Computed values

GaAlS₃ (Cc, monoclinic) by r2SCAN → unit cell volume (Z = 4) 439.2 Å³
InAlS₂ (I4̄2d, tetragonal) by rev-vdW-DF2 → unit cell volume (16 atoms) 390.0 Å³
dimagnesium silicate (P3̄m1, trigonal) by rigid-ion Morse (force field) → unit-cell volume 150.8 Å³, number of formula units Z 2
MgCu₄In (F4̄3m, cubic) by r2SCAN → conventional cell volume 340.3 Å³, number of atoms in the cell 24
CeCo₃B₂ (P6/mmm, hexagonal) by BLYP → volume of the unit cell (6 atoms) 69.42 Å³
ZrPd₂Sn (P6₃/mmc, hexagonal) by HSE06 → conventional cell volume 147.5 Å³, number of formula units Z 2
LaGeO₃Cl (C2/m, monoclinic) by r2SCAN → unit-cell volume 388.3 Å³, number of atoms in the cell 24
titanium(III) nitride by LDA → unit-cell volume (Z = 4) 72.56 Å³, volume per atom 9.070 Å³
tetragonal calcium titanium trioxide perovskite by PBEsol → volume of the unit cell (Z = 4) 221.8 Å³
Ba₃TaTi₂O₉ (P4/mmm, tetragonal) by r2SCAN → cell volume 197.4 Å³, number of atoms in the cell 15
RuPtGa2 (P4/mmm) by LDA → unit-cell volume (4 atoms) 54.40 Å³, volume per atom 13.60 Å³
In4ZrTe4 (P-1) by MACE-MPA-0 (machine-learned potential) → conventional cell volume (9 atoms) 289.3 Å³
PbCdPF (P4/nmm, tetragonal) by optB88-vdW → unit cell volume 166.1 Å³, number of formula units Z 2
Zn2ZrO4 (Pbca) by r2SCAN → unit cell volume (28 atoms) 342.7 Å³
Nb₆RuPd (Pm3̄, cubic) by PBEsol → conventional cell volume 133.6 Å³, number of formula units Z 1
Cu₂PS₄ (I4̄2m, tetragonal) by MACE-MPA-0 (machine-learned potential) → volume of the unit cell (14 atoms) 273.9 Å³
Ga3InP3Sb (Amm2) by PBEsol → unit cell volume (16 atoms) 373.6 Å³, volume per atom 23.35 Å³
Zr2Co2Li (Immm) by PBEsol → unit cell volume 151.9 Å³, number of formula units Z 2
ScNbFeSi₂ (C2/m, monoclinic) by MACE-MPA-0 (machine-learned potential) → unit cell volume (20 atoms) 302.7 Å³, volume per atom 15.14 Å³
Mg₄NiGa (I422, tetragonal) by HSE06 → unit cell volume 220.3 Å³, number of atoms in the cell 12
SrFeF6 (R-3) by r2SCAN (remark: doubtful: two programs disagree under PBEsol) → cell volume V (hexagonal axes) 350.6 Å³, number of formula units Z 3, volume per atom 14.61 Å³
Lu₈Si₄O₁₉(O₂) (P1, triclinic) by PBE0 → unit-cell volume (33 atoms) 422.7 Å³
Pt₃AuB (P6̄2m, hexagonal) by r2SCAN → unit-cell volume (15 atoms) 215.2 Å³
B₂AsP (I4̄2d, tetragonal) by HSE06+D3 → unit cell volume (16 atoms) 194.7 Å³, volume per atom 12.17 Å³
C2GeSi (C2/m) by GFN1-xTB (tight binding) → volume of the conventional unit cell 199.3 Å³, number of formula units Z 4
LaY₄Bi₅ (Immm, orthorhombic) by r2SCAN+rVV10 → conventional cell volume (Z = 2) 644.0 Å³
YScNi₂B₂C₂ (P4mm, tetragonal) by r2SCAN → conventional cell volume (8 atoms) 90.96 Å³, volume per atom 11.37 Å³
manganese(IV) fluoride (I4₁/a, tetragonal) by r2SCAN → conventional cell volume (Z = 16) 962.4 Å³
manganese monotelluride (P6₃/mmc, hexagonal) by PBE (remark: not the ground state) → cell volume 92.40 Å³, number of atoms in the cell 4, volume per atom 23.10 Å³
Ag3Hg2Cl8 (C2/m) by r2SCAN+rVV10 → volume of the unit cell 649.2 Å³, number of formula units Z 2
Ba₂ZnZrS₅ (Cmc2₁, orthorhombic) by r2SCAN → cell volume V (Z = 4) 907.6 Å³, volume per atom 25.21 Å³
Nb₄VC₂N₃ (Cm, monoclinic) by PET-OMat-S (machine-learned potential) → volume of the unit cell (20 atoms) 216.9 Å³